Simulation summary

Calculations on La3Ag4Sn2Ge2 in C2/m with PBEsol (remark: doubtful: it relaxed to a cell whose proportions differ from the given one's by over 8%) yield a V/N of 22.8 Å3/atom.
Calculations on CsIO3 in R3m with r²SCAN yield a B/G of 1.60, a longitudinal sound velocity of 2.91 km s⁻¹, a shear wave velocity of 1.70 km s⁻¹, a mean sound velocity vm of 1.89 km s⁻¹, a θ_Debye of 205 K and a κL,min of 0.47 W/(m K).
With r²SCAN, we obtain for CuLa2S4 in P21/c (at 300 K) a phonon frequency at which cumulative κ_lat reaches 50% of the total of 34 cm-1 and a phonon frequency at which cumulative κ_lat reaches 90% of the total of 169 cm-1.
Calculations on corundum-type Mg4Nb2O9 (at 300 K) with r²SCAN yield a κph of 7.6 W/(m K), a lattice thermal conductivity without isotope scattering of 7.7 W/(m K), a lattice thermal conductivity at a grain size of 100 nm of 4.9 W/(m K), a lattice contribution to the thermal diffusivity of 2.7 mm²/s, an isochoric volumetric heat capacity of 2.85 MJ/(m³ K) and a heat-capacity-weighted anharmonic linewidth-to-frequency ratio in percent of 1.8.